Calculations on Ta<sub>2</sub>BSe<sub>2</sub> in R-3m with r2SCAN+D3(BJ) yield a cell volume V (hexagonal axes) of 265.5 Å³, a number of atoms in the cell of 15 and a volume per atom of 17.70 Å³.